Calculations on BiIn2S4 in P4/nnc (at 600 K) with r2SCAN+rVV10 yield a cubic anharmonic force as a percentage of the harmonic force at classical thermal displacements of 27, a four-phonon scattering as a percentage of all scattering of heat-carrying phonons of 19 and a tunnelling contribution as a percentage of thermal conductivity of 21. Calculations on Ba2YbSbO6 in Fm-3m (at T = 600 K) with r²SCAN yield a cubic anharmonic force as a percentage of the harmonic force at classical thermal displacements of 20, a four-phonon scattering as a percentage of all scattering of heat-carrying phonons of 24 and a tunnelling contribution as a percentage of thermal conductivity of 15.